[r2SCAN+rVV10] trigonal CaMg₂Bi₂ [P3̄m1]: cell volume = 148.6 Å³, number of formula units Z = 1
[r2SCAN meta-GGA] rhombohedral SrBa₃S₄ [R3̄m]: unit cell volume (hexagonal axes) = 761.0 Å³, number of formula units Z = 3
[r2SCAN meta-GGA] Sc2Cu3Si [P63/mmc]: cell volume (12 atoms) = 176.3 Å³
[r2SCAN+D3(BJ)] tetragonal Y₆Cu₂ZnAg₃ [I4mm]: unit-cell volume = 531.2 Å³, number of atoms in the cell = 24, volume per atom = 22.13 Å³
[r2SCAN+rVV10] triclinic LaI₂Br [P1̄]: volume of the unit cell (16 atoms) = 584.2 Å³, volume per atom = 36.51 Å³
[MACE-MPA-0 (machine-learned potential)] tetragonal Co₂Cu [I4/mcm]: cell volume V (Z = 4) = 144.2 Å³
[AM05] RhPt2Ge2 [P-3m1]: unit-cell volume (Z = 1) = 80.92 Å³, volume per atom = 16.18 Å³
[r2SCAN+rVV10] tetragonal PbSn [P4/mmm]: volume of the conventional unit cell = 60.92 Å³, number of formula units Z = 1, volume per atom = 30.46 Å³